Simulation summary

[r2SCAN] La₀.₅Lu₁.₅O₃ (Ia3̄), disordered solid solution: mixing enthalpy = 34.4 meV per atom, regular solution parameter Ω = 0.458 eV per shared site, calculated density = 8.45 g cm⁻³, departure of the cell volume from Vegard's law (positive if larger) = -0.1 %
[r2SCAN+rVV10] CdBr₂Cl₃(011̄) slab (P1̄): surface energy = 0.17 J m⁻²
[r2SCAN] Ti2FeCu (P4/mmm): magnetization M = 0.06 μB/atom
[r2SCAN] Sr₂AgO₂F (R3̄m): energy above hull (E_hull) = 84 meV per atom, cohesive energy per atom = 4.70 eV atom⁻¹, calculated density = 4.81 g cm⁻³
[r2SCAN+U] Pb5ZrTi4O15 (Cmm2): E_f = -2.60 eV atom⁻¹
[r2SCAN] TiMoPtAl3 (Amm2): D(E) averaged from about 0.2 eV below to about 0.2 eV above E_F = 0.285 states/eV per atom
[PBEsol] chromium aluminum hydride (CrAlH₆) (R3̄): bulk modulus K = 36 GPa
[r2SCAN+rVV10] CsGdMnSe3 (Cmcm): bulk/shear modulus ratio = 1.53, longitudinal sound velocity = 3.10 km/s, speed of sound (transverse waves) = 1.83 km/s, mean sound speed = 2.03 km/s, Debye temperature T_D = 193 K, κ_L,min = 0.38 W/mK